- Li2CrF6 (P2_1/c): r2SCAN+U isochoric heat capacity (50 K) 22.5 J/(mol K), isochoric heat capacity (100 K) 72.0 J/(mol K), isochoric heat capacity (200 K) 144.9 J/(mol K), isochoric heat capacity (298 K) 179.1 J/(mol K), isochoric heat capacity (600 K) 210.6 J/(mol K), isochoric heat capacity (1000 K) 219.6 J/(mol K)
- PuWB4 (Pbam): r2SCAN meta-GGA energy above hull 0.0 meV/atom, cohesive energy 6.53 eV/atom, states at Fermi level 0.39 per eV per atom, unenhanced Sommerfeld coefficient 5.52 mJ/(mol K²), density 12.18 g/cm³, formation energy with spin-orbit coupling -0.551 eV/atom
- LaPdCuAs2 (I-4m2): r2SCAN meta-GGA energy above hull 58 meV/atom, cohesive energy 4.38 eV/atom, states at Fermi level 0.48 per eV per atom, unenhanced Sommerfeld coefficient 5.70 mJ/(mol K²), density 7.93 g/cm³
- La3Pd5 (Cmcm): r2SCAN meta-GGA energy above hull 40 meV/atom, cohesive energy 4.88 eV/atom, states at Fermi level 0.45 per eV per atom, unenhanced Sommerfeld coefficient 8.48 mJ/(mol K²), density 8.90 g/cm³